We ran a learned potential, harmonic, at constant volume, without any electrons' part, on a structure that the potential relaxed and DFT didn't on Ag16In15SbSe16S16 (C2) (element: Sb) and found that its constant-volume heat capacity C_V at 298 K (MLIP, harmonic approximation) is 1504 J/(mol K).

We ran r²SCAN+rVV10 on La4AsTe2S (P2/m) and found that its energy above the convex hull is 7 meV atom⁻¹, its E_coh is 5.53 eV atom⁻¹, its DOS at E_F is 0.44 per eV per atom, its Sommerfeld constant without mass enhancement is 8.32 mJ/(mol K²), its ρ is 6.26 g cm⁻³ and its spin-orbit-corrected formation energy per atom is -2.022 eV atom⁻¹.

When Y2Ru2Zn (Immm) is calculated with PBEsol+DMFT, the γ_el is 13.230 mJ/(mol K²).

When TaNb15 (Cmmm) is calculated with DFT-r2SCAN, the energy above the convex hull is 1 meV atom⁻¹, the E_coh is 6.53 eV atom⁻¹, the DOS at E_F is 1.37 per eV per atom, the Sommerfeld constant without mass enhancement is 51.7 mJ/(mol K²), the ρ is 9.07 g cm⁻³ and the spin-orbit-corrected formation energy per atom is -0.001 eV atom⁻¹.

When VAs (Cmcm) is calculated with DFT-r2SCAN, the S_vib at 50 K is 2.8 J/(mol K), the S_vib at 100 K is 14.2 J/(mol K), the S_vib at 200 K is 38.0 J/(mol K), the S_vib at 298 K is 55.4 J/(mol K), the S_vib at 600 K is 88.8 J/(mol K) and the S_vib at 1000 K is 113.8 J/(mol K).

When CrRh12Ir3 (P4/mmm) is calculated with DFT-r2SCAN, the energy above the convex hull is 21 meV atom⁻¹, the E_coh is 5.67 eV atom⁻¹, the DOS at E_F is 1.05 per eV per atom, the Sommerfeld constant without mass enhancement is 39.7 mJ/(mol K²), the ρ is 14.05 g cm⁻³ and the spin-orbit-corrected formation energy per atom is -0.049 eV atom⁻¹.

When RhPt2Ni2Al5 (P4/mmm) is calculated with PBEsol+DMFT, the γ_el is 8.38 mJ/(mol K²).

When Sc12Co5In (Immm) is calculated with DFT-r2SCAN, the energy above the convex hull is 6 meV atom⁻¹, the E_coh is 4.37 eV atom⁻¹, the DOS at E_F is 0.50 per eV per atom, the Sommerfeld constant without mass enhancement is 21.1 mJ/(mol K²) and the ρ is 4.49 g cm⁻³.

We ran PBEsol+DMFT on TiCo2Sn (P4/mmm) (+1% biaxial strain in the (001) plane, other dimensions held) and found that its γ_el is 29.796 mJ/(mol K²).

We ran DFT-r2SCAN on CaMgPd2Al2 (P-3m1) and found that its energy above the convex hull is 62 meV atom⁻¹, its E_coh is 3.87 eV atom⁻¹, its DOS at E_F is 0.41 per eV per atom, its Sommerfeld constant without mass enhancement is 5.76 mJ/(mol K²) and its ρ is 4.71 g cm⁻³.

We ran DFT-r2SCAN on Y2Ir2Al3 (C2/m) and found that its energy above the convex hull is 34 meV atom⁻¹, its E_coh is 5.70 eV atom⁻¹, its DOS at E_F is 0.46 per eV per atom, its Sommerfeld constant without mass enhancement is 7.49 mJ/(mol K²), its ρ is 7.98 g cm⁻³ and its spin-orbit-corrected formation energy per atom is -0.947 eV atom⁻¹.

We ran DFT-r2SCAN on YFeAl (Amm2) and found that its energy above the convex hull is 50 meV atom⁻¹, its E_coh is 4.40 eV atom⁻¹, its DOS at E_F is 0.60 per eV per atom, its Sommerfeld constant without mass enhancement is 4.26 mJ/(mol K²) and its ρ is 5.12 g cm⁻³.